a-Al0.58Zr0.42O0.73N0.65 by r2SCAN+rVV10 (remark: a learned potential made the glass) → mean Born effective charge (BEC) on aluminum atoms 2.81 e, mean Born effective charge (BEC) on nitrogen atoms -2.86 e, mean Born effective charge (BEC) on oxygen atoms -2.39 e, mean Born effective charge (BEC) on zirconium atoms 4.71 e
C3H10CaCl2N2O4 (P-1), electrons by HSE06 with spin–orbit coupling (remark: The electrons are so heavy that they may hop rather than move in bands, which the calculation assumes) → Seebeck coefficient S at T = 900 K and doping concentration 1e+18 cm⁻³ -797 uV/K, Seebeck coefficient S at T = 900 K and doping concentration 1e+19 cm⁻³ -599 uV/K, Seebeck coefficient S at T = 900 K and doping concentration 1e+20 cm⁻³ -400 uV/K, Seebeck coefficient S at T = 900 K and doping concentration 1e+21 cm⁻³ -202 uV/K